Calculated properties

Task: estimate the DFT-PBEsol result for Ga4P3As in P3m1.
Answer: lowest optical phonon at the zone centre (negative if imaginary) 54.53 cm⁻¹

Task: estimate the r2SCAN+rVV10 result for amorphous Sn46In27Hf16Ga11 oxide (remark: a learned potential made the glass).
Answer: density 6.99 g/cm³

Q: What does r2SCAN+rVV10 give for NdAlO3(01-12) [R-3c] with an AlGa3N4(010) [Cm] [wurtzite (11-20)] overlayer?
A: The shortest distance across is 1.78 Å.

Task: estimate the DFT (r2SCAN) result for LuAgS2 in I41/amd.
Answer: field gradient Vzz (Ag) 9.69 ×10²¹ V/m², field gradient's asymmetry (Ag) 0.00, field gradient Vzz (Lu) -7.24 ×10²¹ V/m², field gradient's asymmetry (Lu) 0.00, quadrupole coupling size (Lu) 611 MHz and highest NQR line (Lu) 131 MHz

Task: estimate the r2SCAN+rVV10 result for Ba2ZnSb2 in Ibam.
Answer: net magnetic moment 0.00 μB/atom

Q: What does DFT (r2SCAN) give for Sc2Au in Pnma?
A: The states at the Fermi level per eV per atom of its element (Sc 3d) is 0.64 and the states at the Fermi level per eV per atom of its element (Au 5d) is 0.047.

Task: estimate the r2SCAN+U result for CoO2 in Pbcn.
Answer: wavelength (dip in reflectance) 570 nm and reflectance (dip in reflectance) 28 %

Task: estimate the DFT (r2SCAN) result for La6PdGa2 in P-62m.
Answer: nearest neighbours (La–Pd) 3.09 Å and nearest neighbours (La–Ga) 3.12 Å

Q: What does r2SCAN+rVV10 give for C16H10Br12 in P-1?
A: The gap slope with pressure is -58.0 meV/GPa, the computed gap slope with log volume is 0.67 eV, the computed least direct gap slope with log volume is 0.67 eV and the hydrostatic bulk modulus is 11.5 GPa.

Q: What does DFT (r2SCAN) give for a random solid solution of Ga0.633Ir0.367N in P63mc?
A: The volume is 11.6 Å³/atom.

Q: What does DFT (r2SCAN) give for Ca2MgAl2Si3O12 in P1?
A: The distance to the next valence band is 0.03 eV.

Task: estimate the WC result for Mg2Ge3O8 in C2/m.
Answer: volume 10.6 Å³/atom

Task: estimate the hybrid DFT (HSE06) result for TiFeCoGa in F-43m.
Answer: computed least direct gap 1.04 eV, computed band gap with spin-orbit coupling 1.01 eV and computed least direct gap with spin-orbit coupling 1.01 eV

Task: estimate the AM05 result for MgHgS2 in Pmc21.
Answer: mean electron effective mass 0.17 m_e

Q: What does DD-r2SCANH give for NaCuSe in Cmme (+1% biaxial strain in the (001) plane)?
A: The computed smallest direct gap is 3.856 eV and the median energy of the optical transitions is 6.650 eV.

Task: estimate the DFT (r2SCAN) result for In2IrO6 in P42/mnm.
Answer: mean phonon frequency (In) 164 cm-1, mean phonon frequency (Ir) 209 cm-1 and mean phonon frequency (O) 446 cm-1

Task: estimate the r2SCAN+rVV10 result for RbInThCl6 in P-31c.
Answer: mean electron effective mass 1.60 m_e

Q: What does r2SCAN+rVV10 give for Y7CoCl12 in R-3?
A: The electrons per atom (filled shells, Y 4d) is 1.8, the band centre from the valence band top (filled shells, Y 4d) is -3.13 eV, the electrons per atom (filled shells, Co 3d) is 7.8, the band centre from the valence band top (filled shells, Co 3d) is -1.85 eV, the electrons per atom (filled shells, Cl 3p) is 5.4 and the band centre from the valence band top (filled shells, Cl 3p) is -6.04 eV.

Task: estimate the N12 result for InGa3P2Sb2 in Cmm2 (-1.5% uniaxial strain along [100]).
Answer: energy relative to the unstrained cell 1.756 meV/atom and uniaxial stress, positive in tension -1.440 GPa

Q: What does WC give for Au5Bi in P2/m (remark: without LO-TO splitting)?
A: The highest zone-center phonon frequency is 145 cm-1.

Task: estimate the DFT (r2SCAN) result for Mn3FeCo4 in R-3m.
Answer: net magnetic moment 2.14 μB/atom

Q: What does hybrid DFT (HSE06) give for I on O's site in amorphous Ta2O5 (remark: this method missed its lab check; a learned potential made the glass; only 3 of 6 sites gave a value)?
A: The standard deviation over sites of the vertical level above valence band (charge -1 to 0) is 0.11 eV.

Task: estimate the hybrid DFT (HSE06) result for CsCuInBr6 in P1.
Answer: computed least direct gap 1.98 eV

Task: estimate the r2SCAN+rVV10 result for P3N3Br3F3 in Cmc21.
Answer: formation energy -1.16 eV/atom